First-principles data

According to r2SCAN+U shifted to the HSE06 gap, Li₂Mn₃SbO₈ in C2/m has a calculated onset energy in excess of the band gap Eg of 0.52 eV, an E_onset (direct absorption, α = 10/μm) of 2.96 eV, a direct absorption coefficient at 589 nm of 0.00 per μm and a theoretical maximum power conversion efficiency of a 0.5 μm thick solar cell from direct absorption of 8.5 %. At the r2SCAN+U shifted to the HSE06 gap level, Sr2Cr3O8 in P-1 shows a calculated onset energy in excess of the band gap Eg of 0.00 eV, an E_onset (direct absorption, α = 10/μm) of 2.38 eV, a direct absorption coefficient at 589 nm of 0.00 per μm and a theoretical maximum power conversion efficiency of a 0.5 μm thick solar cell from direct absorption of 19.8 %. At the r2SCAN shifted to the HSE06 gap level, Ce₂O₂Se in P-3m1 shows a calculated onset energy in excess of the band gap Eg of 0.09 eV, an E_onset (direct absorption, α = 10/μm) of 2.73 eV, a direct absorption coefficient at 589 nm of 0.00 per μm and a theoretical maximum power conversion efficiency of a 0.5 μm thick solar cell from direct absorption of 8.3 %. According to r2SCAN shifted to the HSE06 gap, Na₃BiCd₂O₆ in C2/m has a calculated onset energy in excess of the band gap Eg of 0.67 eV, an E_onset (direct absorption, α = 10/μm) of 3.57 eV, a direct absorption coefficient at 589 nm of 0.00 per μm and a theoretical maximum power conversion efficiency of a 0.5 μm thick solar cell from direct absorption of 5.2 %. At the r2SCAN+rVV10 shifted to the HSE06 gap level, Na₂AuBi in Cmcm shows a calculated onset energy in excess of the band gap Eg of 0.18 eV, an E_onset (direct absorption, α = 10/μm) of 0.97 eV, a direct absorption coefficient at 589 nm of 51 per μm and a theoretical maximum power conversion efficiency of a 0.5 μm thick solar cell from direct absorption of 19.2 %. According to r2SCAN+rVV10 shifted to the HSE06 gap, Cs₂Ac₂PaS₆ in C2/m has a calculated onset energy in excess of the band gap Eg of 0.05 eV, an E_onset (direct absorption, α = 10/μm) of 4.73 eV, a direct absorption coefficient at 589 nm of 0.00 per μm and a theoretical maximum power conversion efficiency of a 0.5 μm thick solar cell from direct absorption of 13.2 %. At the r2SCAN shifted to the HSE06 gap level, AlP in P4₂/mnm shows a calculated onset energy in excess of the band gap Eg of 1.04 eV, an E_onset (direct absorption, α = 10/μm) of 3.92 eV, a direct absorption coefficient at 589 nm of 0.00 per μm and a theoretical maximum power conversion efficiency of a 0.5 μm thick solar cell from direct absorption of 1.3 %. At the r2SCAN shifted to the HSE06 gap level, Ba₆Ca₂Ru₃TaO₁₈ in Cm shows a calculated onset energy in excess of the band gap Eg of 0.20 eV, an E_onset (direct absorption, α = 10/μm) of 3.04 eV, a direct absorption coefficient at 589 nm of 0.00 per μm and a theoretical maximum power conversion efficiency of a 0.5 μm thick solar cell from direct absorption of 6.7 %. At the r2SCAN shifted to the HSE06 gap + SOC level, PbPdCl₄ in I-4m2 shows a calculated onset energy in excess of the band gap Eg of 0.55 eV, an E_onset (direct absorption, α = 10/μm) of 4.06 eV, a direct absorption coefficient at 589 nm of 0.00 per μm and a theoretical maximum power conversion efficiency of a 0.5 μm thick solar cell from direct absorption of 4.3 %. According to r2SCAN shifted to the HSE06 gap, SrY₂GeN₄ in Cmcm has a calculated onset energy in excess of the band gap Eg of 0.49 eV, an E_onset (direct absorption, α = 10/μm) of 3.38 eV, a direct absorption coefficient at 589 nm of 0.00 per μm and a theoretical maximum power conversion efficiency of a 0.5 μm thick solar cell from direct absorption of 9.8 %. According to r2SCAN+rVV10 shifted to the HSE06 gap, Na₂TlReCl₈ in P2/m has a calculated onset energy in excess of the band gap Eg of 0.01 eV, an E_onset (direct absorption, α = 10/μm) of 0.88 eV and a theoretical maximum power conversion efficiency of a 0.5 μm thick solar cell from direct absorption of 26.5 %. At the r2SCAN+rVV10 shifted to the HSE06 gap level, La₂MgZnTe₅ in Cmc2₁ shows a calculated onset energy in excess of the band gap Eg of 0.23 eV, an E_onset (direct absorption, α = 10/μm) of 2.48 eV, a direct absorption coefficient at 589 nm of 5.5 per μm and a theoretical maximum power conversion efficiency of a 0.5 μm thick solar cell from direct absorption of 24.4 %. According to r2SCAN shifted to the HSE06 gap, CaOs2O6 in P-31m has a calculated onset energy in excess of the band gap Eg of 0.27 eV, an E_onset (direct absorption, α = 10/μm) of 2.75 eV, a direct absorption coefficient at 589 nm of 0.00 per μm and a theoretical maximum power conversion efficiency of a 0.5 μm thick solar cell from direct absorption of 8.1 %. According to r2SCAN shifted to the HSE06 gap, CaB₁₂C₂ in Imma has a calculated onset energy in excess of the band gap Eg of 1.30 eV, an E_onset (direct absorption, α = 10/μm) of 4.26 eV, a direct absorption coefficient at 589 nm of 0.00 per μm and a theoretical maximum power conversion efficiency of a 0.5 μm thick solar cell from direct absorption of 1.3 %. According to r2SCAN+rVV10 shifted to the HSE06 gap, Sn2PoS6 in P-31m has a calculated onset energy in excess of the band gap Eg of 0.59 eV, an E_onset (direct absorption, α = 10/μm) of 2.56 eV, a direct absorption coefficient at 589 nm of 0.00 per μm and a theoretical maximum power conversion efficiency of a 0.5 μm thick solar cell from direct absorption of 8.9 %. At the r2SCAN+U shifted to the HSE06 gap level, K₂MoF₆ in P-3m1 shows a calculated onset energy in excess of the band gap Eg of 3.25 eV, an E_onset (direct absorption, α = 10/μm) of 5.48 eV, a direct absorption coefficient at 589 nm of 0.00 per μm and a theoretical maximum power conversion efficiency of a 0.5 μm thick solar cell from direct absorption of 2.0 %.